compound  space group  system  experimental value  method  result
La5CuBi3  P63/mcm  -  -  r²SCAN+rVV10  vibrational contribution to the entropy at 50 K 91.8 J/(mol K); vibrational contribution to the entropy at 100 K 211.5 J/(mol K); vibrational contribution to the entropy at 200 K 357.3 J/(mol K); vibrational contribution to the entropy at 298 K 444.6 J/(mol K); vibrational contribution to the entropy at 600 K 600.3 J/(mol K); vibrational contribution to the entropy at 1000 K 714.6 J/(mol K)
RhHfGe2  Pbam  -  -  DFT-r2SCAN  energy above hull (E_hull) 48 meV per atom; cohesive energy 5.54 eV atom⁻¹; density of states at the Fermi energy 0.53 per eV per atom; bare electronic specific heat coefficient γ 4.96 mJ/(mol K²); ρ 10.94 g/cm3; DFT+SOC formation energy -0.650 eV atom⁻¹
ScZn2Ga  P4/mmm  -  -  DFT-r2SCAN  energy above hull (E_hull) 73 meV per atom; cohesive energy 2.85 eV atom⁻¹; density of states at the Fermi energy 0.52 per eV per atom; bare electronic specific heat coefficient γ 4.92 mJ/(mol K²); ρ 6.20 g/cm3
Al2CuTi3  P2/m  (001) face, slab thickness = 6.8 Å  -  PBEsol+DMFT  γ 20.478 mJ/(mol K²)
Fe6TiGe6  Immm  -  -  PBEsol+DMFT  γ 230.2 mJ/(mol K²)
SrSe (strontium monoselenide)  P6_3/mmc  -  -  DFT-PBEsol  entropy at 298.15 K 82.98 J/(mol K)
ZrHf2N4  Cmcm  -  -  DFT-r2SCAN  constant-volume heat capacity (Cv, 50 K) 23.1 J/(mol K); constant-volume heat capacity (Cv, 100 K) 56.0 J/(mol K); constant-volume heat capacity (Cv, 200 K) 103.6 J/(mol K); constant-volume heat capacity (Cv, 298 K) 132.3 J/(mol K); constant-volume heat capacity (Cv, 600 K) 161.7 J/(mol K); constant-volume heat capacity (Cv, 1000 K) 169.4 J/(mol K)
TiLaSb3  Pbcm  -  -  r²SCAN+rVV10  energy above hull (E_hull) 6 meV per atom; cohesive energy 4.39 eV atom⁻¹; density of states at the Fermi energy 0.42 per eV per atom; bare electronic specific heat coefficient γ 4.90 mJ/(mol K²); ρ 6.90 g/cm3; DFT+SOC formation energy -0.888 eV atom⁻¹
Li3AlB2O6  P-1  -  -  DFT-r2SCAN  vibrational contribution to the entropy at 50 K 5 J/(mol K); vibrational contribution to the entropy at 100 K 29 J/(mol K); vibrational contribution to the entropy at 200 K 91 J/(mol K); vibrational contribution to the entropy at 298 K 154 J/(mol K); vibrational contribution to the entropy at 600 K 307 J/(mol K); vibrational contribution to the entropy at 1000 K 444 J/(mol K)
Mg2TiAu3  P4/mmm  (101) surface, 9.1 Å film  -  PBEsol+DMFT  γ 12.168 mJ/(mol K²)
Ba2SrCaPd  P4/mmm  -  -  DFT-r2SCAN  energy above hull (E_hull) 52 meV per atom; cohesive energy 2.68 eV atom⁻¹; density of states at the Fermi energy 0.78 per eV per atom; bare electronic specific heat coefficient γ 9.25 mJ/(mol K²); ρ 3.58 g/cm3
CeEuCr2O6  Imm2  -  -  r²SCAN+U  energy above hull (E_hull) 7 meV per atom; density of states at the Fermi energy 0.93 per eV per atom; bare electronic specific heat coefficient γ 21.9 mJ/(mol K²); ρ 7.17 g/cm3
SrZn3  Cmcm  -  -  DFT-r2SCAN  energy above hull (E_hull) 18 meV per atom; cohesive energy 1.79 eV atom⁻¹; density of states at the Fermi energy 0.41 per eV per atom; bare electronic specific heat coefficient γ 3.84 mJ/(mol K²); ρ 5.43 g/cm3
CaAgAu2  P4/mmm  -  -  DFT-r2SCAN  energy above hull (E_hull) 81 meV per atom; cohesive energy 3.44 eV atom⁻¹; density of states at the Fermi energy 0.27 per eV per atom; bare electronic specific heat coefficient γ 2.52 mJ/(mol K²); ρ 11.07 g/cm3; DFT+SOC formation energy -0.482 eV atom⁻¹
Os3Mo  P6_3/mmc  -  -  DFT-r2SCAN  energy above hull (E_hull) 0.0 meV per atom; cohesive energy 7.55 eV atom⁻¹; density of states at the Fermi energy 0.77 per eV per atom; bare electronic specific heat coefficient γ 7.24 mJ/(mol K²); ρ 19.26 g/cm3; DFT+SOC formation energy -0.061 eV atom⁻¹
Cr3RbS3  P6_3/m  -  -  DFT-r2SCAN  constant-volume heat capacity (Cv, 50 K) 42.7 J/(mol K); constant-volume heat capacity (Cv, 100 K) 94.5 J/(mol K); constant-volume heat capacity (Cv, 200 K) 143.5 J/(mol K); constant-volume heat capacity (Cv, 298 K) 158.9 J/(mol K); constant-volume heat capacity (Cv, 600 K) 170.8 J/(mol K); constant-volume heat capacity (Cv, 1000 K) 172.9 J/(mol K)
Ti5S8  C2/m  -  -  DFT-r2SCAN  constant-volume heat capacity (Cv, 50 K) 42 J/(mol K); constant-volume heat capacity (Cv, 100 K) 139 J/(mol K); constant-volume heat capacity (Cv, 200 K) 250 J/(mol K); constant-volume heat capacity (Cv, 298 K) 287 J/(mol K); constant-volume heat capacity (Cv, 600 K) 315 J/(mol K); constant-volume heat capacity (Cv, 1000 K) 321 J/(mol K)
Au3La2  I4/mmm  -  -  DFT-r2SCAN  energy above hull (E_hull) 49 meV per atom; cohesive energy 4.47 eV atom⁻¹; density of states at the Fermi energy 0.57 per eV per atom; bare electronic specific heat coefficient γ 6.75 mJ/(mol K²); ρ 11.45 g/cm3; DFT+SOC formation energy -0.851 eV atom⁻¹
ScBa5S6  C2/m  -  -  r²SCAN+rVV10  energy above hull (E_hull) 94 meV per atom; cohesive energy 5.12 eV atom⁻¹; density of states at the Fermi energy 0.23 per eV per atom; bare electronic specific heat coefficient γ 6.6 mJ/(mol K²); ρ 4.37 g/cm3
NbWO4  Imm2  -  -  PBEsol+DMFT  γ 4.092 mJ/(mol K²)
Ru5CrSc6  Cmmm  -  -  DFT-r2SCAN  energy above hull (E_hull) 16 meV per atom; cohesive energy 5.43 eV atom⁻¹; density of states at the Fermi energy 0.51 per eV per atom; bare electronic specific heat coefficient γ 14.4 mJ/(mol K²); ρ 6.86 g/cm3
RhFeMn2  I-4m2  -  -  DFT-r2SCAN  energy above hull (E_hull) 98 meV per atom; cohesive energy 4.34 eV atom⁻¹; density of states at the Fermi energy 0.46 per eV per atom; bare electronic specific heat coefficient γ 4.36 mJ/(mol K²); ρ 8.24 g/cm3
TiSi (titanium monosilicide)  P4/mmm  -  -  PBEsol+DMFT  γ 2.720 mJ/(mol K²)
CrB2 (chromium diboride)  R-3m  -  CrB2 (P6/mmm): heat capacity 52.5 J/(mol K)  PBEsol, quasi-harmonic to first order, at constant pressure, with the electrons' part, if any  constant-pressure heat capacity at 300 K calculated with PBEsol 46.2 J/(mol K)